Q: What does r2SCAN give for InGaMgO4 in R3m?
A: The volume of the conventional unit cell (hexagonal axes) is 244.6 Å³ and the number of atoms in the cell is 21.

Q: What does r²SCAN+U give for MgMn2Mo3O12 in P2/c?
A: The volume of the conventional unit cell is 405.4 Å³ and the number of atoms in the cell is 36.